[r2SCAN meta-GGA] ZnTc₂S₄ (zinc technetium sulfide) in I4̄m2, No. 119: mass per unit volume = 5.24 g/cm3, ΔE vs. competing phases = 142 meV per atom, cohesive energy Ec = 4.30 eV atom⁻¹
[PET-OMat-S (machine-learned potential)] WMoN2 in P3m1: lowest optical phonon frequency at Γ (imaginary shown as negative) = 84.39 1/cm